DFT results

Crystal, Symmetry, Method, Result
InLaPt, "P6̄2m, no. 189", DFT-PBE, unit cell volume 219.1 Å³; number of formula units Z 3
In₂Ti₃W, "P4/mmm, no. 123", r2SCAN-L, unit cell volume 108.5 Å³; number of atoms in the cell 6
rock-salt MgSe, -, DFT (LDA), unit cell volume (Z = 4) 161.3 Å³
Si₄TiV, "P4/mmm, no. 123", DFT-r2SCAN, unit cell volume (6 atoms) 79.80 Å³
AuCu9Ga2, P3m1, DFT-PBE, unit cell volume 162.0 Å³; number of formula units Z 1; volume per atom 13.50 Å³
I₄MgSr, "R3̄m, no. 166", PET-MAD-S 1.6 (machine-learned potential), unit cell volume (hexagonal axes) 702.1 Å³; number of formula units Z 3
Al₄N₆ScY, "Cm, no. 8", DFT-r2SCAN, unit cell volume 287.5 Å³; number of formula units Z 2
NiPt₆Rh₄Ru, "P1̄, no. 2", DFT-PBEsol, unit cell volume (Z = 1) 168.5 Å³; volume per atom 14.04 Å³
K4CdZnS4, Pccm, r2SCAN+rVV10, unit cell volume 539.8 Å³; number of atoms in the cell 20; volume per atom 26.99 Å³
S₃SiSr, "Pm3̄m, no. 221", DFT-r2SCAN, unit cell volume 100.9 Å³; number of formula units Z 1
Au₂PbS₂, "P4₁2₁2, no. 92", DFT-r2SCAN, unit cell volume (Z = 4) 497.6 Å³; volume per atom 24.88 Å³
TaAl, Immm, SevenNet-l3i5 (machine-learned potential), unit cell volume 140.2 Å³; number of formula units Z 4
Fe₂Ni₇, "P3̄1m, no. 162", DFT-PBEsol, unit cell volume 95.16 Å³; number of formula units Z 1
AuLiS, "Fddd, no. 70", DFT-PBE, unit cell volume 934.5 Å³; number of formula units Z 16; volume per atom 19.47 Å³
As₄BeSn₂Zn, "I4̄, no. 82", DFT-r2SCAN, unit cell volume (16 atoms) 379.4 Å³
Fe₃GaN, "R3̄m, no. 166", DFT-r2SCAN, "unit cell volume (hexagonal axes, 15 atoms) 167.1 Å³"